Calculated properties

According to r2SCAN, In3AlAs2Sb2 (Cmm2) (+1% uniaxial strain along [010], other dimensions held) has a strain-induced change in total energy of 0.904 meV atom⁻¹ and a longitudinal stress in uniaxial tension (+) or compression (−) of 0.950 GPa.
At the r2SCAN level, Ti3NbGa2C2 (P3m1) shows a bulk resistivity times mean free path along the axis where the product is largest of 36.8 ×10⁻¹⁶ Ω m².
At the rigid-ion Morse (force field) level, a MgZnO2(100) slab (Pna2_1) (8.5 Å film) shows a surface energy per unit area of 1.22 J m⁻².
According to revTPSS, TaMoC (P4/nmm) has a magnetic moment per atom of 0.00 μB/atom.
According to r2SCAN, LuGaO3 (P63cm) (at 600 K) has a κL along a of 6.6 W/(m K), a lattice thermal conductivity κl in the b direction of 6.6 W/(m K) and a c-axis lattice thermal conductivity of 8.0 W/(m K).
At the r2SCAN+rVV10 level, monolayer Bi2Se3 on Ti3C2Cl2 shows an ideal work of separation (unrelaxed) of 0.245 J m⁻², a height of the monolayer above the substrate surface of 3.361 Å, a contact work function of 4.421 eV and a vacuum level change (sheet-covered minus bare surface) of 0.366 eV.
At the r2SCAN level, Sr2DyCu2GaO7 (Ima2) (remark: 4f levels left out; 4f moments left out) shows a ∂Eg/∂p of 0.6 meV/GPa, a computed ∂Eg/∂(ln V) of -0.08 eV, a computed direct band gap deformation potential ∂Eg,dir/∂ln V of -0.41 eV, a logarithmic volume derivative of the magnetic moment of 0.22 and an incompressibility K of 124 GPa.
At the r2SCAN + SOC level, BaSrMgSb2 (Cmc2_1) (remark: The undoped crystal's own electrons and holes change the coefficient by 10 μV/K or more up to 10¹⁸ per cm³ at 900 K, and the second set's often at heavier doping and lower temperature too. Those values hang on the gap, and on giving electrons and holes the same relaxation time. r2SCAN usually makes a gap too narrow. HSE06 gives these bands a gap of 0.86 eV) shows an undoped Seebeck coefficient at 600 K of -161 μV/K and an undoped Seebeck coefficient at 900 K of -141 μV/K.
At the r2SCAN level, V4CrMn (P4/mmm) shows a density of electronic states g(E) within roughly 0.2 eV on either side of the Fermi level of 0.827 states/eV per atom.
At the r2SCAN+rVV10 level, BaCaBiI (R-3m) shows a ΔHf of -1.46 eV per atom.
At the PET-MAD-S 1.6 (machine-learned potential) level, Fr3CsBr4Cl4 (Amm2) shows a minimum optical phonon frequency ω_min at the Γ point (imaginary modes negative) of 26.41 cm⁻¹.
At the r2SCAN level, K2ZnSi (Cmcm) shows a hull distance of 0.0 meV atom⁻¹, a cohesion energy of 2.06 eV per atom and a theoretical density of 2.34 g/cm³.